Calculated properties

Q: What does HSE give for an Al atom occupying a Mg lattice site in orthorhombic SrMgSi (Pnma)?
A: The (+/0) defect level above the top of the valence band is 0.35 eV and the (+/0) defect level below the bottom of the conduction band is 0.00 eV.

Task: estimate the HSE result for P_{i} migration in bixbyite Y2O3 (Ia-3) (q = +5) (remark: r2SCAN's barrier changed by -0.50 eV from the smaller supercell to the larger, so it may not be converged in the cell's size).
Answer: energy barrier for three-dimensional migration 2.65 eV